Simulation summary

[r²SCAN+U] double perovskite CoO6Sr2U: unit cell volume (Z = 2) = 276.8 Å³
[HSE06] rhombohedral Ag3C6Li2Na [No. 155]: unit cell volume (hexagonal axes) = 670.2 Å³, number of formula units Z = 3
[HSE06] tetragonal Co3Fe5Ta8V8 [No. 89]: unit cell volume (24 atoms) = 334.2 Å³
[r2SCAN] tetragonal AsLa4Te7 [No. 115]: unit cell volume (12 atoms) = 376.6 Å³, volume per atom = 31.38 Å³
[MS-PBEl] monoclinic Cd3Cl3Sb [No. 6]: unit cell volume = 252.4 Å³, number of formula units Z = 1
[HSE06] cubic Ag2InMg [No. 225]: unit cell volume (Z = 4) = 304.5 Å³
[PET-OMAD-S+D3(BJ) (machine-learned potential)] rhombohedral AlSe [No. 166]: unit cell volume (hexagonal axes, 12 atoms) = 280.5 Å³
[PBEsol] Re2S2TeSe [Imm2]: unit cell volume = 474.3 Å³, number of formula units Z = 4, volume per atom = 19.76 Å³
[PBEsol] Ga4BAs5 [I-4]: unit cell volume (Z = 2) = 409.4 Å³
[r2SCAN] triclinic Co3IrP4Sb4 [No. 1]: unit cell volume (12 atoms) = 202.9 Å³
[LAK] K3SbS4 [Cmc21]: unit cell volume = 937.3 Å³, number of atoms in the cell = 32
[r²SCAN+SOC] tetragonal HfSi2Ti2 [No. 127]: unit cell volume = 159.9 Å³, number of formula units Z = 2
[HSE06+D3(BJ)] InSnS3 [P-31m]: unit cell volume = 233.4 Å³, number of atoms in the cell = 10
[MS-B86bl] fluorite-type CoSi2: unit cell volume (Z = 4) = 151.0 Å³
[SevenNet-l3i5 (machine-learned potential)] tetragonal Al5CuNbRu5 [No. 119]: unit cell volume (Z = 2) = 338.4 Å³
[rev-vdW-DF2] orthorhombic GeH2 [No. 19]: unit cell volume (Z = 4) = 153.1 Å³, volume per atom = 12.76 Å³
[PBE+U] cubic F6FeK2Tl [No. 225]: unit cell volume = 766.4 Å³, number of formula units Z = 4, volume per atom = 19.16 Å³
[r2SCAN] hexagonal LaP2Pt2Sr [No. 187]: unit cell volume = 129.8 Å³, number of formula units Z = 1
[r2SCAN] MnGe4Se5 [Immm]: unit cell volume (20 atoms) = 436.0 Å³
[r²SCAN+rVV10] rhombohedral Bi2S3 [No. 167]: unit cell volume (hexagonal axes) = 821.1 Å³, number of formula units Z = 6
[PBEsol] monoclinic ordered InAs0.25P0.25Sb0.5 [No. 6]: unit cell volume = 244.8 Å³, number of atoms in the cell = 8
[MACE-MPA-0 (machine-learned potential)] orthorhombic CoRu2 [No. 63]: unit cell volume (12 atoms) = 155.9 Å³, volume per atom = 12.99 Å³
[r²SCAN+rVV10] monoclinic CeLi3Te6Th2 [No. 12]: unit cell volume (24 atoms) = 710.4 Å³
[r²SCAN+rVV10] tetragonal CaCdClF3 [No. 129]: unit cell volume = 174.4 Å³, number of atoms in the cell = 12